Q: What does PET-OMat-S (machine-learned potential) give for SrCaO$_2$ (space group I4$_1$/amd)?
A: The Voigt–Reuss–Hill shear modulus is 61.91 GPa, the modulus of elasticity (Hill average) is 151.9 GPa, the elastic modulus C$_{11}$ is 173.7 GPa, the elastic modulus C$_{12}$ is 49.34 GPa, the elastic modulus C$_{13}$ is 51.65 GPa and the elastic modulus C$_{33}$ is 182.8 GPa.

Task: estimate the PET-OMat-S (machine-learned potential) result for V$_4$Mo$_3$Rh (space group P4/mmm).
Answer: Voigt–Reuss–Hill shear modulus 61.62 GPa, modulus of elasticity (Hill average) 168.7 GPa, elastic modulus C$_{11}$ 329.9 GPa, elastic modulus C$_{12}$ 169.0 GPa, elastic modulus C$_{13}$ 144.0 GPa and elastic modulus C$_{33}$ 350.1 GPa

Q: What does DFT-r2SCAN give for SrAgTeF (space group P4/nmm)?
A: The Voigt–Reuss–Hill shear modulus is 23.23 GPa, the modulus of elasticity (Hill average) is 60.64 GPa, the elastic modulus C$_{11}$ is 96.24 GPa, the elastic modulus C$_{12}$ is 29.32 GPa and the elastic modulus C$_{13}$ is 40.20 GPa.

Q: What does PET-OMAD-S (machine-learned potential) give for Ti$_4$ZnGaN$_2$ (space group P$\bar{3}$m1) (2 + 2 superlattice)?
A: The Voigt–Reuss–Hill shear modulus is 87.82 GPa, the modulus of elasticity (Hill average) is 218.6 GPa, the Poisson's ratio from the Hill-averaged bulk and shear moduli is 0.245, the aggregate compressional wave velocity V$_P$ is 6.683 km/s, the S-wave velocity of the polycrystalline material is 3.885 km/s and the θ$_D$^el is 550.8 K.

Q: What does DFT-PBEsol give for FrCsNaSb (space group P$\bar{3}$m1)?
A: The Voigt–Reuss–Hill shear modulus is 6.87 GPa, the modulus of elasticity (Hill average) is 17.10 GPa, the elastic modulus C$_{11}$ is 24.15 GPa, the elastic modulus C$_{12}$ is 8.53 GPa and the elastic modulus C$_{13}$ is 7.63 GPa.

Q: What does PET-OMAD-S+D3(BJ) (machine-learned potential) give for RhAsTe (space group Pca21)?
A: The Voigt–Reuss–Hill shear modulus is 71.30 GPa, the modulus of elasticity (Hill average) is 182.4 GPa, the Poisson's ratio from the Hill-averaged bulk and shear moduli is 0.279, the aggregate compressional wave velocity V$_P$ is 5.102 km/s, the S-wave velocity of the polycrystalline material is 2.823 km/s and the θ$_D$^el is 351.6 K.

Q: What does PET-OMat-S (machine-learned potential) give for AgCoB (space group P4/nmm)?
A: The Voigt–Reuss–Hill shear modulus is 62.20 GPa, the modulus of elasticity (Hill average) is 162.9 GPa, the elastic modulus C$_{11}$ is 248.5 GPa, the elastic modulus C$_{12}$ is 74.49 GPa, the elastic modulus C$_{13}$ is 111.3 GPa and the elastic modulus C$_{33}$ is 191.9 GPa.

Task: estimate the DFT-PBEsol result for MgCuF$_4$ (space group P2$_1$/c).
Answer: Voigt–Reuss–Hill shear modulus 39.09 GPa, modulus of elasticity (Hill average) 102.9 GPa, maximum spin magnetic moment on a single atom 0.736 μ_B, Poisson's ratio from the Hill-averaged bulk and shear moduli 0.316, aggregate compressional wave velocity V$_P$ 5.984 km/s and S-wave velocity of the polycrystalline material 3.105 km/s